Computed values

When holes in monoclinic ZnMo2O7 in P21, #4 is calculated with HSE06 with spin–orbit coupling (remark: The holes are so heavy that they may hop rather than move in bands, which the calculation assumes), the Seebeck coefficient at 600 K (doping 1e+18 per cm³) is 774 μV/K, the Seebeck coefficient at 600 K (doping 1e+19 per cm³) is 576 μV/K, the Seebeck coefficient at 600 K (doping 1e+20 per cm³) is 377 μV/K and the Seebeck coefficient at 600 K (doping 1e+21 per cm³) is 176 μV/K.
We ran r2SCAN with spin–orbit coupling on electrons in cubic SrCa3O4 in Pm-3m, #221 and found that its Seebeck coefficient at 600 K (doping 1e+18 per cm³) is -621 μV/K, its Seebeck coefficient at 600 K (doping 1e+19 per cm³) is -423 μV/K, its Seebeck coefficient at 600 K (doping 1e+20 per cm³) is -231 μV/K and its Seebeck coefficient at 600 K (doping 1e+21 per cm³) is -77 μV/K.
We ran HSE06 with spin–orbit coupling on electrons in Ag2CuSbS4 in I-42m and found that its Seebeck coefficient at 600 K (doping 1e+18 per cm³) is -367 μV/K, its Seebeck coefficient at 600 K (doping 1e+19 per cm³) is -192 μV/K and its Seebeck coefficient at 600 K (doping 1e+20 per cm³) is -113 μV/K.
We ran r2SCAN with spin–orbit coupling on holes in hexagonal NaSnP in P63mc, #186 (remark: The undoped crystal's own electrons and holes change the coefficient by 10 μV/K or more up to 10¹⁹ per cm³ at 900 K, and the second set's often at heavier doping and lower temperature too. Those values hang on the gap, and on giving electrons and holes the same relaxation time. r2SCAN usually makes a gap too narrow. HSE06 gives these bands a gap of 1.04 eV) and found that its Seebeck coefficient at 600 K (doping 1e+18 per cm³) is 628 μV/K, its Seebeck coefficient at 600 K (doping 1e+19 per cm³) is 432 μV/K, its Seebeck coefficient at 600 K (doping 1e+20 per cm³) is 235 μV/K and its Seebeck coefficient at 600 K (doping 1e+21 per cm³) is 63 μV/K.
When holes in rhombohedral Pb2ZrTiO6 in R3m, #160 is calculated with r2SCAN with spin–orbit coupling, the Seebeck coefficient at 600 K (doping 1e+18 per cm³) is 656 μV/K, the Seebeck coefficient at 600 K (doping 1e+19 per cm³) is 458 μV/K, the Seebeck coefficient at 600 K (doping 1e+20 per cm³) is 263 μV/K and the Seebeck coefficient at 600 K (doping 1e+21 per cm³) is 96 μV/K.
When holes in orthorhombic Ag5VS4F2 in Amm2, #38 is calculated with r2SCAN with spin–orbit coupling (remark: The undoped crystal's own electrons and holes change the coefficient by 10 μV/K or more up to 10¹⁹ per cm³ at 600 K and up to 10²⁰ at 900 K, and the second set's often at heavier doping and lower temperature too. Those values hang on the gap, and on giving electrons and holes the same relaxation time. r2SCAN usually makes a gap too narrow. HSE06 gives these bands a gap of 1.10 eV), the Seebeck coefficient at 600 K (doping 1e+18 per cm³) is 134 μV/K, the Seebeck coefficient at 600 K (doping 1e+19 per cm³) is 442 μV/K, the Seebeck coefficient at 600 K (doping 1e+20 per cm³) is 316 μV/K and the Seebeck coefficient at 600 K (doping 1e+21 per cm³) is 135 μV/K.
We ran r2SCAN with spin–orbit coupling on holes in monoclinic ZrGeF6 in P2/c, #13 and found that its Seebeck coefficient at 600 K (doping 1e+18 per cm³) is 753 μV/K, its Seebeck coefficient at 600 K (doping 1e+19 per cm³) is 555 μV/K, its Seebeck coefficient at 600 K (doping 1e+20 per cm³) is 358 μV/K and its Seebeck coefficient at 600 K (doping 1e+21 per cm³) is 172 μV/K.
We ran r2SCAN with spin–orbit coupling on holes in Sr2Bi in I4/mmm (remark: The undoped crystal's own electrons and holes change the coefficient by 10 μV/K or more up to 10²⁰ per cm³ at 300 K, up to 10²¹ at 600 K and up to 10²¹ at 900 K, and the second set's often at heavier doping and lower temperature too. Those values, of which some even have their sign reversed, hang on the overlap, and on giving electrons and holes the same relaxation time. r2SCAN can close a real gap. HSE06 gives these bands no gap) and found that its Seebeck coefficient at 600 K (doping 1e+18 per cm³) is 2 μV/K, its Seebeck coefficient at 600 K (doping 1e+19 per cm³) is 3 μV/K, its Seebeck coefficient at 600 K (doping 1e+20 per cm³) is 9 μV/K and its Seebeck coefficient at 600 K (doping 1e+21 per cm³) is 21 μV/K.
We ran HSE06 with spin–orbit coupling on electrons in HfSiTe in P4/nmm and found that its Seebeck coefficient at 600 K (doping 1e+18 per cm³) is -4 μV/K and its Seebeck coefficient at 600 K (doping 1e+20 per cm³) is -3 μV/K.
When electrons in cubic Sr6TiO8 in Fm-3m, #225 is calculated with r2SCAN with spin–orbit coupling, the Seebeck coefficient at 600 K (doping 1e+18 per cm³) is -758 μV/K, the Seebeck coefficient at 600 K (doping 1e+19 per cm³) is -560 μV/K, the Seebeck coefficient at 600 K (doping 1e+20 per cm³) is -364 μV/K and the Seebeck coefficient at 600 K (doping 1e+21 per cm³) is -180 μV/K.
When electrons in orthorhombic MgMoO4 in Cmcm, #63 is calculated with r2SCAN with spin–orbit coupling (remark: The electrons are so heavy that they may hop rather than move in bands, which the calculation assumes), the Seebeck coefficient at 600 K (doping 1e+18 per cm³) is -870 μV/K, the Seebeck coefficient at 600 K (doping 1e+19 per cm³) is -672 μV/K, the Seebeck coefficient at 600 K (doping 1e+20 per cm³) is -473 μV/K and the Seebeck coefficient at 600 K (doping 1e+21 per cm³) is -273 μV/K.
We ran r2SCAN with spin–orbit coupling on electrons in CaMgGeO4 in Pnma and found that its Seebeck coefficient at 600 K (doping 1e+18 per cm³) is -477 μV/K, its Seebeck coefficient at 600 K (doping 1e+19 per cm³) is -282 μV/K and its Seebeck coefficient at 600 K (doping 1e+20 per cm³) is -114 μV/K.
When electrons in rhombohedral WTeO6 in R-3, #148 is calculated with r2SCAN with spin–orbit coupling, the Seebeck coefficient at 600 K (doping 1e+18 per cm³) is -622 μV/K, the Seebeck coefficient at 600 K (doping 1e+19 per cm³) is -424 μV/K, the Seebeck coefficient at 600 K (doping 1e+20 per cm³) is -232 μV/K and the Seebeck coefficient at 600 K (doping 1e+21 per cm³) is -81 μV/K.
When electrons in trigonal YAlTeO6 in P-31c, #163 is calculated with r2SCAN with spin–orbit coupling, the Seebeck coefficient at 600 K (doping 1e+18 per cm³) is -541 μV/K, the Seebeck coefficient at 600 K (doping 1e+19 per cm³) is -346 μV/K, the Seebeck coefficient at 600 K (doping 1e+20 per cm³) is -182 μV/K and the Seebeck coefficient at 600 K (doping 1e+21 per cm³) is -101 μV/K.
We ran r2SCAN with spin–orbit coupling on holes in cubic BaSrMgWO6 in F-43m, #216 and found that its Seebeck coefficient at 600 K (doping 1e+18 per cm³) is 818 μV/K, its Seebeck coefficient at 600 K (doping 1e+19 per cm³) is 620 μV/K, its Seebeck coefficient at 600 K (doping 1e+20 per cm³) is 422 μV/K and its Seebeck coefficient at 600 K (doping 1e+21 per cm³) is 226 μV/K.
When holes in monoclinic Zn3O(SO4)2 in P21/m, #11 is calculated with HSE06 with spin–orbit coupling, the Seebeck coefficient at 600 K (doping 1e+18 per cm³) is 702 μV/K, the Seebeck coefficient at 600 K (doping 1e+19 per cm³) is 504 μV/K, the Seebeck coefficient at 600 K (doping 1e+20 per cm³) is 307 μV/K and the Seebeck coefficient at 600 K (doping 1e+21 per cm³) is 120 μV/K.